DFT results

r2SCAN meta-GGA gives trigonal Ba₂SeH₂ [P3̄m1, no. 164] (under 8 GPa) a volumetric strain of -16.21 %.
r2SCAN meta-GGA predicts that Al2PAs [P-4m2] (at 4 GPa) has a volumetric strain of -4.279 %.
r²SCAN+D3(BJ) gives trigonal InGa₇Se₆S₂ [P3m1, no. 156] (under 1 GPa) a volumetric strain of -3.167 %.